Simulation summary

We ran r2SCAN+rVV10 on C14H8ClCuN4 [P2/c] and found that its dE_g/dP is -4.2 meV/GPa, its computed ∂E_g/∂(ln V) is 0.08 eV, its computed derivative of the smallest direct gap with respect to ln V is 0.35 eV and its bulk modulus is 18.2 GPa.

We ran r2SCAN+rVV10 on Ag₂(NH₃)₄SO₄ [P-42₁c] and found that its dE_g/dP is -15.8 meV/GPa, its computed ∂E_g/∂(ln V) is 0.49 eV, its computed derivative of the smallest direct gap with respect to ln V is 0.49 eV and its bulk modulus is 31.1 GPa.